AgO3P (100) surface [No. 14] by DFT-r2SCAN -> surface energy 0.32 J m-2
W(110) on MgF2(101) (rutile structure) by r²SCAN+rVV10 (remark: this method failed a lab check: a work of adhesion's change between two substrates) -> ideal work of separation (W_sep) 0.76 J m-2, W_adh (upper limit 2 × metal surface energy) 0.76 J m-2, Young–Dupré contact angle 144 deg
CuF7TlZr [No. 63] by r²SCAN+U -> Tl 6s orbital occupancy per atom 1.9, centre of gravity of the occupied Tl 6s states with respect to the top of the valence band -1.30 eV, Tl 6p orbital occupancy per atom 0.3, centre of gravity of the occupied Tl 6p states with respect to the top of the valence band -2.95 eV, Cu 3d orbital occupancy per atom 9.1, centre of gravity of the occupied Cu 3d states with respect to the top of the valence band -2.92 eV
AlLiMg2N4Sr2 [No. 11] by r²SCAN+U ΔSCF, scaled to measurement -> predicted lowest Ce³⁺ 4f → 5d excitation energy 1.86 eV